Computed values

r2SCAN+U run on LiInMo3O8 (P3m1) finished: elastic tensor component C11 = 373 GPa, elastic tensor component C12 = 143 GPa, elastic tensor component C13 = 118 GPa, elastic tensor component C33 = 252 GPa, elastic tensor component C44 = 77.9 GPa, elastic tensor component C14 = -10.4 GPa
r²SCAN run on Rb4CdF6 (R-3c) finished: average electron effective mass = 0.53 m₀
r²SCAN run on orthorhombic La8Au2Al (No. 44) finished: bandgap calculated with spin–orbit coupling (SOC) = 0.00 eV
r²SCAN run on hexagonal ErRhSn(10-10) (No. 189), Er termination above Rh finished: specific surface energy = 1.45 J/m2
r2SCAN+rVV10 with HSE06 band edges run on orthorhombic Sr2YAlTe5 (No. 36), Y vacancy (V(Y)), in the growth that favours it most (remark: further charges may be stable) finished: formation energy in the +1 charge state with the Fermi level at the valence band maximum = 1.41 eV, formation energy in the -1 charge state with the Fermi level at the valence band maximum = 2.59 eV, formation energy in the -2 charge state with the Fermi level at the valence band maximum = 3.47 eV, formation energy in the -3 charge state with the Fermi level at the valence band maximum = 4.64 eV
strained cells' stresses (r2SCAN+rVV10) run on hexagonal Na3Sb (sodium antimonide) (No. 194) finished: longitudinal elastic modulus (AMSET input) = 41 GPa
r²SCAN run on orthorhombic dicalcium silicide(101), CaSi termination above Ca, from the bulk band edges finished: VBM depth below vacuum = 3.15 eV
r²SCAN run on monoclinic VFe2Ni6 (No. 12) finished: EFG tensor eigenvalue V_zz for V = -0.65 ×10²¹ V/m², V-site field-gradient asymmetry parameter = 0.86, absolute value of the nuclear quadrupole coupling constant of vanadium = 0.820 MHz, highest-frequency V NQR line = 0.162 MHz, EFG tensor eigenvalue V_zz for Fe = 0.24 ×10²¹ V/m², Fe-site field-gradient asymmetry parameter = 0.34